r2SCAN+rVV10 run on monoclinic K2Pu3S6 in C2/m, No. 12 finished: volume magnetization μ0M = 0.52 T, electron spin polarisation at εF = 100 %
r2SCAN+rVV10 run on monoclinic NaSn5Br12 in C2/m, No. 12 finished: volume magnetization μ0M = 0.019 T, electron spin polarisation at εF = -73 %